- Au3In4 (R-3m): PBEsol B_0 72 GPa